Calculated properties

wolframite-type scandium orthoniobate [P2/c]; SevenNet-l3i5+D3(BJ) (machine-learned potential); unit cell volume (Z = 2) 142.3 Å³
Tl4ZrTe4 [C2/m]; DFT-PBEsol; unit cell volume 579.9 Å³; number of formula units Z 2; volume per atom 32.22 Å³
CuZnBeInSe4 [I-4]; r2SCAN+rVV10; unit cell volume (16 atoms) 348.5 Å³
AgMo [Cmme]; DFT (r2SCAN); unit cell volume (8 atoms) 132.1 Å³; volume per atom 16.51 Å³
gold (Au) [Fm-3m]; revTPSS; unit cell volume (4 atoms) 68.09 Å³
Mg2SSe [P-4m2]; r2SCAN+D3(BJ); unit cell volume (4 atoms) 96.15 Å³; volume per atom 24.04 Å³
GeSnC2 [R3m]; DFT-PBEsol; unit cell volume (hexagonal axes, 12 atoms) 174.2 Å³
Nb6Fe8Ni8Si7 [Fm-3m]; DFT-PBE; unit cell volume (Z = 4) 1426 Å³; volume per atom 12.29 Å³
AlBNSb [Pmm2]; DFT-PBEsol; unit cell volume 57.78 Å³; number of formula units Z 1
TiMoS3Se [P3m1]; optB88-vdW; unit cell volume 236.7 Å³; number of atoms in the cell 12
zinc orthosilicate-III; DFT (r2SCAN); unit cell volume 346.4 Å³; number of formula units Z 4
Mg4PdAg2In [R-3m]; DFT (r2SCAN); unit cell volume (hexagonal axes) 441.6 Å³; number of atoms in the cell 24
Sn3Si [R3m]; DFT-PBE; unit cell volume (hexagonal axes) 386.5 Å³; number of formula units Z 3
CsCl-type caesium bromide; PET-MAD-S 1.6 (machine-learned potential); unit cell volume (2 atoms) 80.87 Å³
Nb2Fe3 [I4/mmm]; DFT (r2SCAN); unit cell volume (10 atoms) 140.7 Å³
stannic selenide (SnSe2) [R-3m]; SevenNet-l3i5+D3(BJ) (machine-learned potential); unit cell volume (hexagonal axes) 478.4 Å³; number of formula units Z 6
MnAlSi [Pnma]; HSEsol; unit cell volume (Z = 4) 138.0 Å³; volume per atom 11.50 Å³
Ti2GaN [R3m]; DFT-PBEsol; unit cell volume (hexagonal axes) 152.0 Å³; number of formula units Z 3; volume per atom 12.67 Å³
Sc2RuIr [P4/mmm]; DFT-PBEsol; unit cell volume (Z = 1) 64.11 Å³; volume per atom 16.03 Å³
Sr2BeO3 [Cmce]; DFT (r2SCAN); unit cell volume 635.5 Å³; number of atoms in the cell 48
hcp elemental rhodium [P6_3/mmc]; DFT (LDA); unit cell volume 26.54 Å³; number of atoms in the cell 2; volume per atom 13.27 Å³
Na4AuBr2Cl [P2/m]; DFT-PBEsol; unit cell volume (8 atoms) 201.4 Å³
Gd2Ni7 [R-3m]; DFT (r2SCAN); unit cell volume (hexagonal axes, Z = 6) 753.3 Å³; volume per atom 13.95 Å³
Na2HTeSO5F3 [P21/c]; DFT (r2SCAN); unit cell volume (52 atoms) 654.7 Å³
CdZnPBr [I2_12_12_1]; DFT (r2SCAN); unit cell volume 422.9 Å³; number of atoms in the cell 16
CoTi [Pm-3m]; DFT-PBEsol; unit cell volume (Z = 1) 25.43 Å³; volume per atom 12.71 Å³
GaSnTaO6 [P-1]; r2SCAN+rVV10; unit cell volume (Z = 2) 198.5 Å³; volume per atom 11.03 Å³
VRh [Pm-3m]; optPBE-vdW; unit cell volume 28.34 Å³; number of atoms in the cell 2
Mg4RhNi [I422]; optB86b-vdW; unit cell volume 212.2 Å³; number of formula units Z 2
Cu2Al2SeS3 [Pm]; HSE06+D3; unit cell volume 149.2 Å³; number of formula units Z 1; volume per atom 18.65 Å³
Ag7CuAu [Cm]; DFT-PBEsol; unit cell volume (18 atoms) 290.6 Å³
VMoI6 [P-31m]; rVV10; unit cell volume (8 atoms) 279.6 Å³